DFT results

Al on Si's site next to Si on C's site in 4H-SiC (P63mc) was studied in HSE06 (remark: Al_Si–Si_C(+4) may not be converged), where its complex binding energy (positive = bound) for Al_Si^× + Si_C^• + 3 h⁺ -> (Al_Si-Si_C)^•••• equals 1.65 eV.